First-principles data

Q: What does SevenNet-l3i5 (machine-learned potential) give for InZnZr6 (#200)?
A: The unit cell volume is 175.0 Å³ and the number of atoms in the cell is 8.

Task: estimate the DFT-PBE result for Y2Ru2GeSi (Pmn21).
Answer: unit cell volume 221.5 Å³ and number of formula units Z 2

Task: estimate the DFT-PBEsol result for FeGaMnPd (#216).
Answer: unit-cell volume 202.2 Å³ and number of formula units Z 4

Q: What does PET-OMAD-S (machine-learned potential) give for BiCdPSn (#160)?
A: The cell volume (hexagonal axes, 12 atoms) is 367.6 Å³.